[r2SCAN meta-GGA] Ca3Co8B6 (Fmmm, orthorhombic): volume of the conventional unit cell (68 atoms) = 745.3 Å³
[r2SCAN meta-GGA] ordered Ga0.4Sc0.6N (C2/m, monoclinic): volume of the conventional unit cell (20 atoms) = 212.7 Å³
[SevenNet-l3i5 (machine-learned potential)] Ni3CuSn2 (P6/mmm, hexagonal): volume of the conventional unit cell (6 atoms) = 98.98 Å³
[r2SCAN meta-GGA] La2CeAs3 (P-3m1): volume of the conventional unit cell (Z = 1) = 175.4 Å³
[MS1] AgHg2GaO4 (I-42m, tetragonal): volume of the conventional unit cell (Z = 2) = 253.9 Å³, volume per atom = 15.87 Å³
[r2SCAN meta-GGA] LiCu3N (Pm-3m, cubic): volume of the conventional unit cell (5 atoms) = 57.45 Å³, volume per atom = 11.49 Å³
[DFT-LDA] HgGaTeI (P3m1, trigonal): volume of the conventional unit cell (4 atoms) = 127.2 Å³, volume per atom = 31.81 Å³
[r2SCAN meta-GGA] MgCu3P2 (C2/m, monoclinic): volume of the conventional unit cell = 339.1 Å³, number of atoms in the cell = 24
[GGA-PBEsol] HfW3Al2C2 (P3m1): volume of the conventional unit cell = 109.8 Å³, number of atoms in the cell = 8
[r2SCAN+rVV10] Ca3SnTe4 (R-3m): volume of the conventional unit cell (hexagonal axes, 24 atoms) = 774.0 Å³
[rVV10] CuAg2Sn (Fm-3m, cubic): volume of the conventional unit cell (Z = 4) = 292.4 Å³
[r2SCAN meta-GGA] Zr2MoAu (Fm-3m, cubic): volume of the conventional unit cell = 305.0 Å³, number of formula units Z = 4, volume per atom = 19.06 Å³
[PET-OMat-S (machine-learned potential)] Sc2Ni4AlSi3 (P-4m2, tetragonal): volume of the conventional unit cell (Z = 1) = 141.4 Å³
[r2SCAN meta-GGA] Al3Ga2N3As2 (C2): volume of the conventional unit cell = 295.0 Å³, number of formula units Z = 2
[r2SCAN+rVV10] MgAs2 (Pna2_1, orthorhombic): volume of the conventional unit cell = 319.4 Å³, number of formula units Z = 4
[GGA-PBEsol] Mn3Pb (P4mm, tetragonal): volume of the conventional unit cell (4 atoms) = 58.82 Å³, volume per atom = 14.71 Å³
[r2SCAN+rVV10] Hg7Cd8MoSe8S8 (P1, triclinic): volume of the conventional unit cell = 859.2 Å³, number of atoms in the cell = 32, volume per atom = 26.85 Å³
[r2SCAN+rVV10] Cs3Na2NpCl9 (P-3m1, trigonal): volume of the conventional unit cell (Z = 1) = 462.3 Å³
[r2SCAN+SOC] Zr3CN (R-3, rhombohedral): volume of the conventional unit cell (hexagonal axes, Z = 6) = 448.9 Å³
[DFT-LDA] Zn6SeS5 (P-62m, hexagonal): volume of the conventional unit cell (Z = 1) = 190.6 Å³, volume per atom = 15.89 Å³
[DFT-LDA] YSc3O6 (R-3): volume of the conventional unit cell (hexagonal axes) = 376.0 Å³, number of atoms in the cell = 30
[GGA-PBEsol] Ti3Nb2B4C4 (R-3m, rhombohedral): volume of the conventional unit cell (hexagonal axes) = 369.7 Å³, number of atoms in the cell = 39
[rev-vdW-DF2] Co2SSe (P3m1): volume of the conventional unit cell (12 atoms) = 198.0 Å³
[r2SCAN meta-GGA] InAuNiSn (P3m1, trigonal): volume of the conventional unit cell = 78.18 Å³, number of atoms in the cell = 4
[r2SCAN meta-GGA] La2MgCu2 (P4/mbm, tetragonal): volume of the conventional unit cell = 246.7 Å³, number of formula units Z = 2
[HSEsol] ZnTe (F-43m): volume of the conventional unit cell = 223.8 Å³, number of formula units Z = 4
[GGA-PBEsol] ZnPbAsSb (I2_12_12_1, orthorhombic): volume of the conventional unit cell (16 atoms) = 468.6 Å³, volume per atom = 29.29 Å³
[MS2] Mg3MoO6 (R3): volume of the conventional unit cell (hexagonal axes) = 313.2 Å³, number of formula units Z = 3
[PET-OMAD-S (machine-learned potential)] Pb4SnS3Se2 (I4/mmm): volume of the conventional unit cell (Z = 2) = 528.8 Å³, volume per atom = 26.44 Å³
[r2SCAN meta-GGA] L10 MnIr (P4/mmm, tetragonal): volume of the conventional unit cell = 27.10 Å³, number of formula units Z = 1
[r2SCAN meta-GGA] BiInMoO6 (P-31c, trigonal): volume of the conventional unit cell (Z = 2) = 243.9 Å³
[r2SCAN meta-GGA] Rh2SnSb (P2_1/m, monoclinic): volume of the conventional unit cell (Z = 2) = 148.4 Å³